Ba7Sn3N2 (barium tin nitride) (Cmmm) / r2SCAN / αs (opaque sample): 59 % / visible light transmittance of a 10 nm film: 35 % / bandwidth of hyperbolic dispersion: 0.00 eV / ⟨ε2^inter⟩ (800–2500 nm): 10